Calculated properties

When ZrSe2S (P21/m) is calculated with r²SCAN+rVV10, the DOS effective mass m*_DOS (holes) is 1.3 m_e, the valence-band effective DOS at 300 K is 3.7e+19 cm^-3 and the VB1–VB2 splitting is 0.19 eV.

When Ti3Ta3Ge4 (Amm2) is calculated with r2SCAN meta-GGA, the Ti 3d PDOS at E_F (states/eV/Ti atom) is 0.53, the Ta 5d PDOS at E_F (states/eV/Ta atom) is 0.41, the Ge 4s PDOS at E_F (states/eV/Ge atom) is 0.007 and the Ge 4p PDOS at E_F (states/eV/Ge atom) is 0.075.